First-principles data

According to DFT-r2SCAN, MgCd4O5 (space group No. 82) (at 300 K) has a cubic anharmonic force as a percentage of the harmonic force at classical thermal displacements of 23, a percentage contribution of four-phonon processes to the scattering of heat-carrying phonons of 13 and a coherence contribution to lattice thermal conductivity in percent of 2.
At the AM05 level, HfPdP (space group No. 189) shows a V/N of 15 Å^3/atom.